Simulation summary

tetragonal AgAl intermetallic (I41/amd, no. 141) / optB88-vdW / unit-cell volume: 136.3 Å³ / number of atoms in the cell: 8